Na₂MnU₂(C₂O₄)₆·4H₂O (P-1, #2)
functional: HSE06 hybrid DFT
highest Mn on-site moment magnitude within atom-centered spheres: 4.30 μ_B
highest U on-site moment magnitude within atom-centered spheres: 1.75 μ_B

SrZn2Al2 (I4/mmm), (100) surface, 8.4 Å film
functional: r2SCAN meta-GGA
average nearest-neighbor distance: 2.697 Å
z_max − z_min of the slab's atomic positions: 6.431 Å
min. internuclear distance: 2.506 Å

LaVN₃ (P1, #1), temperature: 300, grain: 20, mass of: V, mass: 180.9
functional: Boltzmann equation in r²SCAN, with V's mass set to 180.9
average lattice thermal conductivity at 300 K (BTE, r2SCAN) with the atomic mass of one element changed: 7.62 W m⁻¹ K⁻¹
phonon thermal conductivity κ_ph in the highest-κ direction at 300 K, from the Boltzmann equation with r2SCAN and a modified mass for one element: 10.00 W m⁻¹ K⁻¹
lowest directional κ_L at 300 K (r2SCAN, phonon BTE, mass of one element altered): 5.92 W m⁻¹ K⁻¹
r2SCAN-BTE phonon thermal conductivity anisotropy factor (highest/lowest direction) at 300 K after changing the atomic mass of one element: 1.69
mean phonon thermal conductivity of the isotopically pure crystal at 300 K from the Boltzmann transport equation in r2SCAN, with the mass of one element altered: 7.63 W m⁻¹ K⁻¹
mean fractional linewidth ⟨Γ/ω⟩ at T = 300 K from the phonon BTE (r2SCAN, one element assigned a different mass): 1.38 %

Cd5Hg2STe6 (Cm)
functional: r2SCAN meta-GGA
electron band mass: 0.06 mₑ